Simulation summary

Formula	Symmetry	Functional	Conventional cell volume [Å³]	Number of atoms in the cell
Ta<sub>9</sub>W	P4/m	r2SCAN	178.0	10